First-principles data

orthorhombic Ca2PO3N (#62) by DFT-r2SCAN → cell volume per atom 12.3 Å³ per atom
monoclinic Ga2Al3O8 (#12) by DFT-HSE06 → cell volume per atom 9.7 Å³ per atom